Computed values

With r²SCAN, we obtain for AgInLaZn (space group F-43m) an energy above the hull (EAH) of 49 meV/atom, an E_coh of 3.08 eV atom⁻¹, a D(EF) of 0.40 per eV per atom, an unrenormalized Sommerfeld coefficient γ0 of 3.80 mJ/(mol K²) and a density of 7.83 g/cm3.